Calculated properties

Compound; Symmetry; Method; Result
MgCd4Se5; I-4; r²SCAN; "unit cell volume 565.9 Å³; number of formula units Z 2; volume per atom 28.30 Å³"
CaCu₃O₄; Cmmm; r²SCAN; "cell volume V 192.0 Å³; number of atoms in the cell 16"
Ca₄Pd₃RhF₁₆; P1̄; HSE06; "unit cell volume 339.8 Å³; number of formula units Z 1; volume per atom 14.16 Å³"
MnPtBe₂; Fm3̄m; PBE; unit-cell volume (Z = 4) 174.9 Å³
OsGaIn; I4mm; r²SCAN; unit cell volume (Z = 2) 98.39 Å³
CuAl₈; I4/mmm; EAM (force field); "conventional cell volume 290.0 Å³; number of atoms in the cell 18"
K2WBr3Cl3; Fmm2; SevenNet-l3i5 (machine-learned potential); unit cell volume (Z = 4) 1119 Å³
Ti10O19; P-1; r²SCAN; volume of the conventional unit cell (Z = 4) 1307 Å³
ordered Sn₀.₁Si₀.₄Ge₀.₅; R3m; PET-OMAD-S (machine-learned potential); volume of the conventional unit cell (hexagonal axes, 30 atoms) 676.3 Å³
RbAuGe₂Cl₆; Pa3̄; r²SCAN; unit cell volume (Z = 4) 1202 Å³
CsAlO₂; Fd3̄m; r²SCAN; "cell volume V 541.5 Å³; number of atoms in the cell 32"
EuNdSi₉; Pmmn; PBE+U; "conventional cell volume 428.1 Å³; number of formula units Z 2"
Cs₂TaTlPo₄; I4̄2m; r²SCAN+rVV10; unit-cell volume (16 atoms) 707.7 Å³
MnO; Pm3̄n; r²SCAN+U; volume of the unit cell (Z = 6) 195.8 Å³
B₂PSb; R3m; r²SCAN; unit cell volume (hexagonal axes, 24 atoms) 356.1 Å³
MgRh₂; Fd3̄m; PBEsol; unit cell volume (24 atoms) 375.3 Å³